First-principles data

Task: estimate the DFT (r2SCAN) result for Li6Be2O5 (space group C2).
Answer: conventional cell volume 210.3 Å³, number of atoms in the cell 26 and volume per atom 8.090 Å³

Task: estimate the DFT (r2SCAN) result for InBi (space group No. 136).
Answer: conventional cell volume 326.3 Å³ and number of formula units Z 4

Q: What does PBE+U give for Na2AgCrO3 (space group P-1)?
A: The conventional cell volume is 187.2 Å³ and the number of atoms in the cell is 14.

Task: estimate the DFT (r2SCAN) result for VPt7 (space group No. 225).
Answer: conventional cell volume (Z = 4) 485.2 Å³ and volume per atom 15.16 Å³